DFT results

BiCa2H (P4/nmm) | r2SCAN meta-GGA | mean onsite force constant of the calcium atoms 66 N/m | mean onsite force constant of the bismuth atoms 73 N/m | mean onsite force constant of the hydrogen atoms 39 N/m
LaInS3 (Pnma) | r2SCAN meta-GGA | mean onsite force constant of the lanthanum atoms 91 N/m | mean onsite force constant of the indium atoms 126 N/m | mean onsite force constant of the sulfur atoms 100 N/m
Ce(HCO2)3 (R3m) | r2SCAN+U | mean onsite force constant of the cerium atoms 188 N/m | mean onsite force constant of the hydrogen atoms 222 N/m | mean onsite force constant of the carbon atoms 926 N/m | mean onsite force constant of the oxygen atoms 414 N/m
WMnCoO6 (P-31c) | r2SCAN+U | mean onsite force constant of the cobalt atoms 126 N/m | mean onsite force constant of the manganese atoms 459 N/m | mean onsite force constant of the tungsten atoms 540 N/m | mean onsite force constant of the oxygen atoms 245 N/m
lanthanum vanadate (P4/nbm) | r2SCAN meta-GGA | mean onsite force constant of the lanthanum atoms 165 N/m | mean onsite force constant of the vanadium atoms 717 N/m | mean onsite force constant of the oxygen atoms 212 N/m
ThRb2F6 (P-62m) | r2SCAN meta-GGA | mean onsite force constant of the rubidium atoms 47 N/m | mean onsite force constant of the thorium atoms 359 N/m | mean onsite force constant of the fluorine atoms 81 N/m
GdCsTe4 (P4/nbm) | r2SCAN+rVV10 | mean onsite force constant of the cesium atoms 26 N/m | mean onsite force constant of the gadolinium atoms 101 N/m | mean onsite force constant of the tellurium atoms 81 N/m
C14 Laves phase Mg2Ba | r2SCAN meta-GGA | mean onsite force constant of the barium atoms 36 N/m | mean onsite force constant of the magnesium atoms 34 N/m